Simulation summary

With mBJ, we obtain for Cs$_3$NaPb$_4$ [Cmcm, orthorhombic] a calculated mBJ band gap of 0.83 eV.